{"compound": "orthorhombic CuFe5Ti6", "space_group": "#71", "method": "r2SCAN", "volume magnetization μ0M [T]": 0.11, "spin polarization of the density of states at the Fermi level [%]": -24}
{"compound": "orthorhombic CuFe5Ni6", "space_group": "#65", "method": "r2SCAN", "volume magnetization μ0M [T]": 1.64, "spin polarization of the density of states at the Fermi level [%]": -55}